r2SCAN+rVV10 predicts that a two-dimensional structure of CdGeBr4 [C2/m, no. 12] (1 layer thick) has a cleavage energy of 0.19 J/m2.